Computed values

LiYb2ZnIn2 (space group P-6m2) by r2SCAN → magnetization M 0.00 μB/atom
KGeSiH (space group Pmn21) by r2SCAN → magnetization M 0.00 μB/atom
PrNiAs2 (space group I-4m2) by r2SCAN (remark: 4f moments left out) → magnetization M 0.00 μB/atom
CsK2Au3Bi2 (space group P63/mmc) by r2SCAN+rVV10 → magnetization M 0.00 μB/atom
Li3SmTl4 (space group P4/mmm) by r2SCAN (remark: 4f moments left out) → magnetization M 0.00 μB/atom
alpha-thorium(IV) silicate by r2SCAN → magnetization M 0.00 μB/atom
HfSi2N4 (space group I-4) by PBE → magnetization M 0.00 μB/atom
Ni6Ge2Si (space group P-62m) by PBE → magnetization M 0.00 μB/atom
Li2Ti2WOF14 (space group I41/a) by r2SCAN+rVV10 → magnetization M 0.00 μB/atom
yttrium nickelate (YNiO3) (space group P21/c) by HSE06 → magnetization M 0.20 μB/atom
K2CoPdCl6 (space group P21/c) by r2SCAN+U+rVV10 → magnetization M 0.00 μB/atom
CuCrF6 (space group R-3) by r2SCAN+U → magnetization M 0.12 μB/atom